Task: estimate the r2SCAN+rVV10 with HSE06 band edges result for a Li(i) center in zinc blende MgSe (at the allowed chemical potentials that minimize its formation energy).
Answer: formation energy with Fermi level at valence band top (charge +1) -2.33 eV and formation energy with Fermi level at valence band top (charge 0) 1.27 eV